LDA (VWN) gives AgCd₂InS₄ [I4̄2m, No. 121] (biaxial ε∥ = -4.5%, (001) plane) a calculated minimum vertical band gap of 0.430 eV.